First-principles data

crystal & symmetry & theory & result \\
\hline
rhombohedral CsRb2Mo3F12 & R-3m & r2SCAN+U & magnitude of the Rb quadrupole coupling constant 12.0 MHz; highest NQR transition frequency for Rb 6.00 MHz; V_zz at the Mo nucleus -12.4 ×10²¹ V/m²; Mo-site field-gradient asymmetry parameter 0.13; magnitude of the Mo quadrupole coupling constant 6.60 MHz; highest NQR transition frequency for Mo 1.97 MHz \\
monoclinic Nd2Ta2O7Cl2 & C2/m & r2SCAN & magnitude of the Cl quadrupole coupling constant 6.73 MHz; highest NQR transition frequency for Cl 3.73 MHz \\
orthorhombic RbInH2 & Cmcm & r2SCAN & magnitude of the In quadrupole coupling constant 132 MHz; highest NQR transition frequency for In 22.0 MHz; V_zz at the H nucleus 0.62 ×10²¹ V/m²; H-site field-gradient asymmetry parameter 0.00; magnitude of the H quadrupole coupling constant 0.043 MHz; highest NQR transition frequency for H 0.032 MHz \\
orthorhombic MgNiSi2O6 & Pbca & r2SCAN+U & magnitude of the Ni quadrupole coupling constant 35.4 MHz; highest NQR transition frequency for Ni 17.9 MHz \\